DFT results

At the r2SCAN level, NaLiInF5 (space group C2/c, No. 15) shows a DOS effective mass m_d* of the conduction band of 0.66 m_0, an electron effective density of states (Nc) at room temperature of 1.4e+19 cm⁻³, an energy separation between the two lowest conduction bands of 2.38 eV, an effective mass of a hole (m*_h) of 8.1 m_0, a hole density-of-states effective mass of 14 m_0 and a valence-band effective DOS at room temperature of 1.4e+21 cm⁻³.
According to r2SCAN, Ba2SrO3 (space group P-3m1, No. 164) (remark: without LO-TO splitting) has a maximum zone-center phonon frequency (no LO-TO splitting) of 414 cm^-1.
According to r2SCAN, Pt2PbTe (space group Pmmn) has a magnetization M of 0.00 μ_B/atom.
At the r2SCAN level, BaRu2Ga2B (space group P4/mmm, No. 123) shows a wavelength at the reflectance minimum of 560 nm and a dip reflectivity R_dip of 38 %.
At the r²SCAN+rVV10 level, AsP (space group R3m, No. 160) shows a magnetization M of 0.00 μ_B/atom.
According to r2SCAN, KLaFe(CN)6 (potassium lanthanum ferrocyanide) (space group P-31c, No. 163) has a r.m.s. amplitude of thermal vibration of C along the c-axis at T = 298 K of 0.132 Å, a u_rms,⊥c(C, 298 K) of 0.139 Å, a r.m.s. amplitude of thermal vibration of N along the c-axis at T = 298 K of 0.180 Å and a u_rms,⊥c(N, 298 K) of 0.171 Å.
According to PET-MAD-S 1.6+D3(BJ) (machine-learned potential), Cs2PbHgCl6 (space group Fm-3m, No. 225) has a formation enthalpy of -1.67 eV/atom.
At the r²SCAN+rVV10 with HSE06 band edges level, the Pm-3m K3OI(110)/R-3m CaCN2(01-12) heterojunction shows a valence band offset (K3OI relative to CaCN2) of 2.72 eV and a conduction band offset (K3OI relative to CaCN2) of 0.22 eV.
According to r²SCAN+rVV10, Cs3KI4 (space group Cmmm, No. 65) has a hole effective mass along a of 2.4 m_0, a hole effective mass along [001] of 2.4 m_0 and an effective hole mass parallel to b of 2.4 m_0.
At the HSE06 level, interstitial Cu in α-quartz SiO2 (space group P3221) shows a (+/2+) level relative to the valence band maximum of 1.38 eV and a (+/2+) level's depth below the conduction band minimum of 6.41 eV.
According to HSE06, ZnHgIn2F10 (space group P-1, No. 2) has a calculated minimum direct band gap of 4.263 eV.
At the SCAN level, Sr4YSe5 (space group I4/m) shows a density of states within about 0.4 eV of the Fermi energy of 0.264 states/eV per atom.
According to r2SCAN, NbRh3/diamond(001) has an interface energy per unit area of 4.29 J m-2.
At the r²SCAN+rVV10 level, AgAs2Se2Br2 (space group C2/m) shows a mean atomic volume of 24.5 A^3/atom.
According to RPA@r²SCAN, NaLiZnTe2 (space group P3m1, No. 156) has a formation enthalpy of -0.95 eV/atom.
According to r²SCAN+rVV10, the (10-14) face of MoSe7F48 (space group R-3, No. 148) has a specific surface energy of 0.12 J m-2.